Computed values

intermetallic WNiPt (#44) / DFT-r2SCAN / shear modulus μ: 126 GPa / Young modulus: 331 GPa / Poisson's ratio: 0.31 / volumetric mass density: 17.6 g/cm³ / bulk modulus: 297 GPa / universal elastic anisotropy (A_U): 0.89